Ag2MnF6 in P42/mnm | r²SCAN+U | highest magnetic moment on any atom 2.64 μB | saturation magnetisation μ_0M_s 0.27 T | magnetic energy difference ΔE = E_other − EFM (lowest-energy other order) 1 meV per magnetic atom